Q: What does SevenNet-0 (machine-learned potential) give for In2GaN3 (Pm)?
A: The unit cell volume is 175.5 Å³ and the number of formula units Z is 2.

Task: estimate the HSE06 hybrid DFT result for kesterite Cu2CdGeSe4.
Answer: unit cell volume 376.1 Å³ and number of formula units Z 2

Q: What does DFT (PBEsol) give for Al2S3 (Pbcn)?
A: The volume of the conventional unit cell is 332.8 Å³ and the number of atoms in the cell is 20.

Q: What does r2SCAN meta-GGA give for ScInAl2N4 (P4/mmm)?
A: The unit cell volume is 83.37 Å³, the number of formula units Z is 1 and the volume per atom is 10.42 Å³.

Q: What does r2SCAN meta-GGA give for CrNiSi2 (P21)?
A: The volume of the conventional unit cell is 91.60 Å³ and the number of formula units Z is 2.

Task: estimate the OFR2 result for K3Rb2AuO2Te (P-4m2).
Answer: unit cell volume (9 atoms) 275.9 Å³

Q: What does MACE-MPA-0 (machine-learned potential) give for BaAg2SiS3Se (Cmc2_1)?
A: The volume of the unit cell is 776.8 Å³ and the number of formula units Z is 4.

Q: What does DFT (PBEsol) give for SrRuCdH6 (Cm) (remark: doubtful: it relaxed to a cell whose proportions differ from the given one's by over 8%)?
A: The unit-cell volume (Z = 2) is 193.2 Å³.

Q: What does r2SCAN meta-GGA give for ThCuPO (P4/nmm)?
A: The conventional cell volume (Z = 2) is 125.9 Å³ and the volume per atom is 15.73 Å³.

Task: estimate the DFT (PBE) result for MnSbS (P21/c).
Answer: conventional cell volume 211.3 Å³ and number of atoms in the cell 12

Q: What does r2SCAN+U give for CsFe2AuO5 (Cmme)?
A: The volume of the conventional unit cell (Z = 4) is 584.6 Å³.

Task: estimate the DFT (PBE) result for Si6CSn5 (Cm).
Answer: conventional cell volume 535.0 Å³ and number of formula units Z 2

Q: What does PET-OMAD-S (machine-learned potential) give for CuAlTe2 (R3m)?
A: The unit cell volume (hexagonal axes) is 324.7 Å³ and the number of formula units Z is 3.

Task: estimate the rev-vdW-DF2 result for Hf4ZrSe10 (C2/m).
Answer: volume of the unit cell 746.6 Å³, number of atoms in the cell 30 and volume per atom 24.89 Å³

Task: estimate the HSE12 result for ReMn2Ga (Fm-3m) (remark: doubtful: the cells may be in different spin or electronic states, so their differences needn't come from the stated change).
Answer: unit cell volume (Z = 4) 192.5 Å³

Task: estimate the r2SCAN+U result for Er2Cu(SO4)2(TeO3)2 (P-1).
Answer: unit cell volume (Z = 1) 275.3 Å³ and volume per atom 13.11 Å³

Q: What does DFT (PBEsol) give for SrCaS2 (P4/mmm)?
A: The unit cell volume (4 atoms) is 98.73 Å³ and the volume per atom is 24.68 Å³.

Task: estimate the optB86b-vdW result for SbSiTe3 (R-3).
Answer: unit cell volume (hexagonal axes) 963.0 Å³ and number of formula units Z 6

Task: estimate the HISS result for NiAl2 (Fm-3m).
Answer: conventional cell volume (Z = 4) 177.7 Å³

Task: estimate the rVV10 result for C7H8N2O2 (P-1).
Answer: unit-cell volume 345.0 Å³ and number of formula units Z 2

Q: What does HISS give for TaNbP2O10 (Amm2)?
A: The volume of the unit cell is 371.1 Å³ and the number of formula units Z is 2.

Q: What does r2SCAN meta-GGA give for BaCrS3 (Immm)?
A: The unit cell volume (Z = 4) is 520.4 Å³.

Q: What does r2SCAN meta-GGA give for TaGa (Cmcm)?
A: The cell volume V is 129.4 Å³, the number of atoms in the cell is 8 and the volume per atom is 16.17 Å³.

Task: estimate the r2SCAN+rVV10 result for La3MgN (Pm-3m).
Answer: unit cell volume 137.6 Å³, number of formula units Z 1 and volume per atom 27.51 Å³